DFT results

| compound | space group | theory | result | experiment |
|---|---|---|---|---|
| Fe2BeB2 | P4/mbm | DFT (PBEsol) | density 6.23 g/cm³; states at Fermi level 0.39 per eV per atom | - |
| MnV5O6 | P-3m1 | r2SCAN+U | density 5.51 g/cm³; energy above competing phases 28 meV/atom | - |
| Li3Co5O10 | C2/m | r2SCAN+U | density 4.90 g/cm³; energy above competing phases 38 meV/atom | - |
| GdNb3Mo2H4 | P4/mmm | DFT (r2SCAN) | density 8.43 g/cm³; cohesive energy 4.69 eV/atom; states at Fermi level 0.30 per eV per atom | - |
| TlBa2TaO6 | Fm-3m | r2SCAN+rVV10 | density 8.47 g/cm³; cohesive energy 5.97 eV/atom | - |
| Nb4C2PS2 | R3m | r2SCAN+rVV10 | density 6.06 g/cm³; cohesive energy 6.80 eV/atom; states at Fermi level 0.27 per eV per atom | - |
| PbZnTe2 | P3m1 | r2SCAN+rVV10 | density 6.84 g/cm³; cohesive energy 2.89 eV/atom | - |
| CsBi2CuS4 | Cmc2_1 | r2SCAN+rVV10 | density 5.95 g/cm³; energy above competing phases 2 meV/atom; cohesive energy 3.44 eV/atom | - |
| Ruddlesden-Popper Sr2TiO4 | - | DFT (PBE) | density 4.90 g/cm³; energy above competing phases 6 meV/atom; cohesive energy 6.05 eV/atom | density 4.7 g/cm³ |
| Rb2ThBr6 | P2_1/c | r2SCAN+rVV10 | density 4.37 g/cm³; cohesive energy 3.90 eV/atom | - |
| Ba2SrWO6 | P2_1/c | DFT (r2SCAN) | density 6.73 g/cm³; energy above competing phases -37 meV/atom; cohesive energy 6.08 eV/atom | - |
| ZIF (M = Mg, 2-position = F, 4,5-positions = H) | - | PBE-D4 | density 0.743 g/cm³; largest sphere that fits 12.2 Å | - |
| KZr2(AsO4)3 | R-3c | r2SCAN+rVV10 | density 3.62 g/cm³; energy above competing phases -31 meV/atom; cohesive energy 5.44 eV/atom | - |
| SrMgAg | Pnma | DFT (PBE) | density 4.30 g/cm³; energy above competing phases -31 meV/atom; cohesive energy 2.15 eV/atom; states at Fermi level 0.61 per eV per atom | - |
| NaHgP | P6_3/mmc | r2SCAN+rVV10 | density 6.31 g/cm³; energy above competing phases 71 meV/atom; cohesive energy 2.08 eV/atom; states at Fermi level 0.02 per eV per atom | - |
| Tl3SbTeSe2 | P31 | r2SCAN+rVV10 | density 7.61 g/cm³; cohesive energy 2.89 eV/atom | - |